Computed values

| formula | space group | functional | distance to the convex hull [meV atom⁻¹] | atomisation energy per atom [eV per atom] | DOS at the Fermi level [per eV per atom] | band value of the electronic specific heat coefficient [mJ/(mol K²)] | crystallographic density D_x [g cm⁻³] | spin-orbit-corrected formation energy per atom [eV per atom] |
|---|---|---|---|---|---|---|---|---|
| orthorhombic Mo-Rh-Pt compound Mo2RhPt | Pmm2, no. 25 | DFT-r2SCAN | 0.0 | 5.89 | 0.53 | 5.00 | 13.76 | -0.289 |